DFT results

Nb₃MnS₆ (#182) by r2SCAN -> pressure derivative of the highest mode frequency 3.9 cm-1/GPa, γi of the highest-frequency mode 0.67, minimum mode Grüneisen parameter γ_min (ω ≥ 50 cm-1) 0.47, elastic bulk modulus 71 GPa
beta-germanium(IV) nitride by r2SCAN -> pressure derivative of the highest mode frequency 5.9 cm-1/GPa, γi of the highest-frequency mode 1.29, minimum mode Grüneisen parameter γ_min (ω ≥ 50 cm-1) -3.4, elastic bulk modulus 199 GPa; vs measured: bulk modulus = 218 GPa (β)